First-principles data

DFT-PBEsol predicts that ordered Sn0.4Ge0.6S0.2Se0.8 (R3m, no. 160) has a volume of the conventional unit cell (hexagonal axes, 30 atoms) of 692.1 Å³.
DFT-r2SCAN gives MgTb2S4 (Cmc21, no. 36) a unit cell volume (28 atoms) of 609.3 Å³.
rev-vdW-DF2 gives Ge2InSbTe5 (P-3m1, no. 164) a volume of the conventional unit cell of 537.1 Å³ and a number of formula units Z of 2.
DFT-HSE06 predicts that Y6FeBi2 (P-62m) has a unit cell volume of 258.9 Å³ and a number of formula units Z of 1.
r²SCANh predicts that W2HgSe2S2 (P-3m1, no. 164) has a unit-cell volume of 150.2 Å³ and a number of formula units Z of 1.
DFT-r2SCAN gives RhNi3 (I4/mmm, no. 139) a unit cell volume (8 atoms) of 92.08 Å³.
PET-MAD-S 1.6 (machine-learned potential) predicts that MgSnGe2Sb4 (Cm) has a volume of the conventional unit cell (16 atoms) of 422.0 Å³.
PET-MAD-S 1.6 (machine-learned potential) gives NaCl-type indium monotelluride a unit-cell volume (8 atoms) of 242.6 Å³.
vdW-DF predicts that WSnSe4 (P2/m, no. 10) has a cell volume V (Z = 1) of 165.6 Å³.
OFR2 predicts that ZnAu2Hf (P4/mmm, no. 123) has a conventional cell volume (4 atoms) of 67.96 Å³.
DFT-PBEsol predicts that SbScF6 (R-3, no. 148) has a conventional cell volume (hexagonal axes, Z = 3) of 436.9 Å³.
DFT-r2SCAN gives AlCu2Nb (Fm-3m, no. 225) a unit-cell volume (Z = 4) of 223.1 Å³.